First-principles data

Within r2SCAN+rVV10, amorphous As11Se61Te28 (remark: a learned potential made the glass) is found to have a vibrational entropy (300 K) of 5.52 k_B per atom and a phonon zero-point energy of 22.0 meV/atom.
Within r2SCAN+rVV10, amorphous Zn–Ga–Zr–O (23.8 at.% Zn, 12.1 at.% Ga, 7.4 at.% Zr and 56.7 at.% O) (remark: a learned potential made the glass) is found to have a vibrational entropy (300 K) of 2.60 k_B per atom and a phonon zero-point energy of 63.5 meV/atom.
amorphous SiC0.127N0.139 (2.364 g/cc) was studied in r2SCAN+rVV10 (remark: a learned potential made the glass), where its vibrational entropy (300 K) equals 2.07 k_B per atom and its phonon zero-point energy equals 73.1 meV/atom.
amorphous Zr–Ba–O–N (31.7 at.% Zr, 5.6 at.% Ba, 50.2 at.% O and 12.5 at.% N) was studied in r2SCAN+rVV10 (remark: a learned potential made the glass), where its vibrational entropy (300 K) equals 2.45 k_B per atom and its phonon zero-point energy equals 64.7 meV/atom.
amorphous GeTeS (atomic ratio Ge:Te:S = 29:7:64) was studied in r2SCAN+rVV10 (remark: a learned potential made the glass), where its vibrational entropy (300 K) equals 3.84 k_B per atom and its phonon zero-point energy equals 41.2 meV/atom.
Within r2SCAN+rVV10, amorphous Al–Y–Ti–O (29 at.% Al, 5.9 at.% Y, 4.3 at.% Ti and 60.9 at.% O) (remark: a learned potential made the glass) is found to have a vibrational entropy (300 K) of 1.76 k_B per atom and a phonon zero-point energy of 84.7 meV/atom.
Within r2SCAN+rVV10, amorphous GeTeSe (atomic ratio Ge:Te:Se = 40:22:38) (remark: a learned potential made the glass) is found to have a vibrational entropy (300 K) of 5.10 k_B per atom and a phonon zero-point energy of 24.9 meV/atom.
Within r2SCAN+rVV10, amorphous SiN:H (65 at.% Si, 16 at.% N and 19 at.% H, 2.004 g/cc) (remark: a learned potential made the glass) is found to have a vibrational entropy (300 K) of 1.88 k_B per atom and a phonon zero-point energy of 102 meV/atom.
Within r2SCAN+rVV10, amorphous GaGeSe (atomic ratio Ga:Ge:Se = 26:40:34) (remark: a learned potential made the glass) is found to have a vibrational entropy (300 K) of 4.43 k_B per atom and a phonon zero-point energy of 29.3 meV/atom.
Within r2SCAN+rVV10, amorphous BN:H (47 at.% B, 41 at.% N and 12 at.% H, 2.816 g/cc) (remark: a learned potential made the glass; the glass is under strong stress) is found to have a vibrational entropy (300 K) of 0.619 k_B per atom and a phonon zero-point energy of 167 meV/atom.
Within r2SCAN+rVV10, amorphous Zn76Sn18Ga6 oxide (remark: a learned potential made the glass) is found to have a vibrational entropy (300 K) of 2.72 k_B per atom and a phonon zero-point energy of 60.7 meV/atom.
amorphous Si–B–Al–O–N (24.1 at.% Si, 8.8 at.% B, 7.2 at.% Al, 35.3 at.% O and 24.6 at.% N) was studied in r2SCAN+rVV10 (remark: a learned potential made the glass), where its vibrational entropy (300 K) equals 1.41 k_B per atom and its phonon zero-point energy equals 111 meV/atom.